First-principles data

According to r2SCAN+rVV10, orthorhombic KGaSb4 (No. 62) has a mean Bader basin volume (K) of 22.7 Å³, a mean Bader basin volume (Ga) of 19.8 Å³ and a mean Bader basin volume (Sb) of 38.0 Å³.

At the r²SCAN level, cubic MgPtAuZn (No. 216) shows a mean Bader basin volume (Mg) of 5.1 Å³, a mean Bader basin volume (Pt) of 23.4 Å³, a mean Bader basin volume (Au) of 22.2 Å³ and a mean Bader basin volume (Zn) of 11.5 Å³.

According to r2SCAN+rVV10, Ba3GaS4Br (Pnma) has a mean Bader basin volume (Ba) of 26.6 Å³, a mean Bader basin volume (Ga) of 11.5 Å³, a mean Bader basin volume (S) of 31.4 Å³ and a mean Bader basin volume (Br) of 35.4 Å³.

At the r²SCAN level, orthorhombic K2O2 (No. 64) shows a mean Bader basin volume (K) of 20.0 Å³ and a mean Bader basin volume (O) of 16.7 Å³.

According to r2SCAN+rVV10, NaAg2AsCl6 (R3) has a mean Bader basin volume (Na) of 9.0 Å³, a mean Bader basin volume (Ag) of 20.8 Å³, a mean Bader basin volume (As) of 14.1 Å³ and a mean Bader basin volume (Cl) of 28.4 Å³.

According to r²SCAN, rhombohedral Ta2AuC (No. 166) has a mean Bader basin volume (Ta) of 12.9 Å³, a mean Bader basin volume (Au) of 22.1 Å³ and a mean Bader basin volume (C) of 11.1 Å³.

At the r²SCAN level, orthorhombic PdPt2Zn8 (No. 71) shows a mean Bader basin volume (Pd) of 17.8 Å³, a mean Bader basin volume (Pt) of 20.8 Å³ and a mean Bader basin volume (Zn) of 12.6 Å³.

At the r²SCAN level, monoclinic CaCN2 (No. 14) shows a mean Bader basin volume (Ca) of 12.9 Å³, a mean Bader basin volume (C) of 6.6 Å³ and a mean Bader basin volume (N) of 18.4 Å³.

At the r2SCAN+rVV10 level, orthorhombic CH8BN (No. 62) shows a mean Bader basin volume (C) of 9.7 Å³, a mean Bader basin volume (H) of 7.4 Å³, a mean Bader basin volume (B) of 3.0 Å³ and a mean Bader basin volume (N) of 11.8 Å³.

At the r²SCAN level, orthorhombic Mg6IrAg5 (No. 71) shows a mean Bader basin volume (Mg) of 6.0 Å³, a mean Bader basin volume (Ir) of 34.8 Å³ and a mean Bader basin volume (Ag) of 27.6 Å³.

At the r2SCAN+rVV10 level, triclinic Ag2AlTeSe4 (No. 1) shows a mean Bader basin volume (Ag) of 21.4 Å³, a mean Bader basin volume (Al) of 6.3 Å³, a mean Bader basin volume (Te) of 28.8 Å³ and a mean Bader basin volume (Se) of 31.9 Å³.

At the r2SCAN+rVV10 level, tetragonal ReOF3 (No. 136) shows a mean Bader basin volume (Re) of 9.7 Å³, a mean Bader basin volume (O) of 11.9 Å³ and a mean Bader basin volume (F) of 13.2 Å³.

At the r²SCAN level, tetragonal Cr2FeB2 (No. 127) shows a mean Bader basin volume (Cr) of 8.6 Å³, a mean Bader basin volume (Fe) of 9.9 Å³ and a mean Bader basin volume (B) of 8.4 Å³.

At the r2SCAN+rVV10 level, KNdS2 (R-3m) shows a mean Bader basin volume (K) of 21.0 Å³, a mean Bader basin volume (Nd) of 19.2 Å³ and a mean Bader basin volume (S) of 34.8 Å³.

According to r2SCAN+rVV10, monoclinic Sr3La2UAs6 (No. 12) has a mean Bader basin volume (Sr) of 20.1 Å³, a mean Bader basin volume (La) of 22.8 Å³, a mean Bader basin volume (U) of 20.7 Å³ and a mean Bader basin volume (As) of 36.9 Å³.

At the r2SCAN+U level, orthorhombic VB4O7 (No. 63) shows a mean Bader basin volume (V) of 10.4 Å³, a mean Bader basin volume (B) of 1.2 Å³ and a mean Bader basin volume (O) of 11.1 Å³.